Simulation summary

crystal  space group  case  functional  remark  result
Al3LaO6  C2/c  -  HSE  -  computed Eg^dir 5.79 eV; computed energy gap including spin-orbit interaction 5.74 eV; calculated density 4.01 g cm⁻³; energy relative to competing phases 83 meV atom⁻¹
PRh2SiSr  I4mm  -  r²SCAN  -  reflectivity (450 nm) 45 %; reflectivity (550 nm) 47 %; reflectivity (633 nm) 48 %; reflectivity (650 nm) 50 %
BiKP2S6  P2_1  hole transport  r2SCAN+SOC  -  S (300 K, doping 1e+18 cm⁻³) 590 μV/K; S (300 K, doping 1e+19 cm⁻³) 392 μV/K; S (300 K, doping 1e+20 cm⁻³) 205 μV/K; S (300 K, doping 1e+21 cm⁻³) 70 μV/K
Al2BGdOs2  P4/mmm  -  r²SCAN  -  λ_dip (reflectance) 420 nm; reflectance at the dip 33 %
As6MnRu  C2/m  -  HSE  -  computed bandgap 0.00 eV
Al8YZr3  R3m  neutral V_Zr defect (next to 12 Al, 3 Y and 1 Zr), 36 atoms/cell  HSE  -  density of states within about 0.4 eV of the Fermi energy 0.250 states/eV per atom
PaRb4S8U3  R-3m  -  r2SCAN+rVV10  -  magnetic moment per atom 0.00 Bohr magnetons per atom
Cs2TlVSe4  I-42m  -  r2SCANh  -  computed bandgap 2.50 eV
bct In (101)/orthorhombic NbB (001) interface, coincidence cell 4  -  -  r2SCAN+rVV10  -  W_sep 2.48 J m⁻²; shortest distance across the interface 2.39 Å; contact potential difference Φ(film) − Φ(substrate) 0.551 eV
Mo3NiB3  Cmcm  -  r²SCAN  -  bare conduction-electron plasma energy Ep 3.86 eV; minimum Drude plasma frequency over polarization directions 3.53 eV; solar absorptance at zero transmittance 40 %; T_vis of a 10 nm film 17 %; width of the hyperbolic region 0.00 eV; mean ε2 over 800–2500 nm (interband only, no Drude term) 47
Ba3Nb2O9Sr  P-3m1  +3% strain along [11-20], no Poisson relaxation  GLLB-SC  -  computed minimum direct energy gap 5.468 eV
CaO6RuZr  P-31c  -  r²SCAN  -  unsigned quadrupole coupling constant (QCC) of Zr 23.3 MHz; highest Zr NQR frequency 6.99 MHz; electric field gradient Vzz at Ru 3.52 ×10²¹ V/m²; asymmetry parameter η of the Ru EFG tensor 0.00; unsigned quadrupole coupling constant (QCC) of Ru 39.1 MHz; highest Ru NQR frequency 11.7 MHz
monoclinic gallium sesquisulfide  -  300 K  r²SCAN  -  phonon thermal conductivity along the a axis 9.5 W/mK; b-axis lattice thermal conductivity 7.4 W/mK; lattice thermal conductivity along the c axis 9.6 W/mK
CoNbV  Amm2  -  r²SCAN  -  Drude plasma frequency 1.63 eV; root mean square (RMS) electron velocity on the Fermi surface 1.27 ×10⁵ m/s; ρ·λ 25.3 ×10⁻¹⁶ Ω m²; smallest intraband plasma frequency 1.59 eV; largest principal value of ωp 1.66 eV; product of resistivity and electron mean free path along the most favourable axis 24.8 ×10⁻¹⁶ Ω m²
Ag3Al5IrPt  P4mm  -  BEEF-vdW  -  E_form -0.34 eV/atom
Sc2Se4Sr  Cmcm  -  r2SCAN+rVV10  -  closest Sc–Se contact distance 2.62 Å; closest Sr–Se contact distance 3.01 Å
Hf4In5Mn2  P2/m  -  r²SCAN  -  E_form -0.21 eV/atom
Co2NbSb2Sc  Pmn2_1  -  r²SCAN  -  effective hole mass parallel to a 0.60 m_e; hole mass parallel to the c-axis 1.2 m_e
cubic MgAl2O4 (100)/face-centered cubic Au (100) interface  -  -  r2SCAN+rVV10  an idealized interface; this method failed its lab check  inverse interface capacitance (electronic response only) 1.2 m²/F; EOT increase with ions held fixed 0.4 Å
AgBiOSe  P4/nmm  -  HSE  -  E_form -0.63 eV/atom
beta-lithium nitridoborate  -  -  r²SCAN  -  compression modulus 65 GPa
O5Se2Ti  C2/c  -  r2SCAN+U+rVV10  -  closest Se–O contact distance 1.70 Å; closest Ti–O contact distance 1.86 Å
hafnium tungstate (HfW2O8)  P-3m1  -  r2SCAN+rVV10  -  E_exf 34.9 meV/Å²; exfoliation energy per atom 96 meV atom⁻¹; ionization potential (IP) of the isolated layer 9.32 eV
Pb3Se3SnTe  Amm2  neutral V_Pb defect (next to 5 Se and 1 Te), 32 atoms/cell  HSE  -  computed max. energy gap near EF 0.433 eV; computed energy separation between the highest filled and lowest empty states 0.000 eV